compound & space group & theory & remark & result \\
\hline
Cs2AgSbBr6 double perovskite & Fm-3m & r2SCAN+rVV10 & - & VB1–VB2 splitting 1.08 eV \\
La$_3$AlO$_6$ & Cmc2$_1$ & DFT-r2SCAN & - & κ$_{lat}$ along the a axis at 300 K from the phonon Boltzmann equation in r2SCAN 2.91 W/(m K); r2SCAN lattice thermal conductivity κ$_L$ in the b direction at 300 K from the phonon Boltzmann equation 2.29 W/(m K); lattice contribution to the c-axis thermal conductivity at 300 K from Boltzmann transport theory at the r2SCAN level 4.10 W/(m K); phonon MFP at 50% of cumulative κ$_L$ at 300 K from the Boltzmann transport equation with r2SCAN 40.0 nm; κ$_L$ (avg., isotopically pure, 300 K, r2SCAN-BTE) 3.10 W/(m K); r2SCAN BTE 4ph share of heat-carrying phonon scattering at T = 300 K 6.9 % \\
LaNiAg & Cmcm & DFT-r2SCAN & - & occupation n_4d per Ag atom 9.8; occupied Ag 4d band center relative to the Fermi level -4.87 eV \\
FeTc$_2$O$_8$ & C2/m & r2SCAN+rVV10 & - & PDOS(E$_F$) of iron 3d orbitals per eV per atom of Fe 1.27; PDOS(E$_F$) of technetium 4d orbitals per eV per atom of Tc 0.30; PDOS(E$_F$) of oxygen 2p orbitals per eV per atom of O 0.063 \\
ZnGaBi & F-43m & DFT-r2SCAN & - & occupied Bi 6s band center relative to the Fermi level -10.96 eV; occupation n_6p per Bi atom 3.5; occupied Bi 6p band center relative to the Fermi level -3.02 eV \\
PtGeS & Pca2$_1$ & DFT-PBEsol & - & isotropic aggregate V$_S$ 2.922 km s⁻¹; elastic Debye temperature θ$_D$ 378.3 K \\
HgF (mercurous fluoride) & I4/mmm & HSE06+D3 & without LO-TO splitting & highest-frequency Γ mode without LO–TO splitting 360 cm⁻¹ \\
CuCrF$_6$ & R-3 & GW (G₀W₀@r2SCAN) & - & absolute energy difference between the majority- and minority-spin VBMs 1.91 eV; separation of the spin-resolved conduction band edges E$_c$↑ and E$_c$↓ 2.88 eV; quasiparticle weight at the valence band maximum 0.51; CBM quasiparticle weight Z 0.50 \\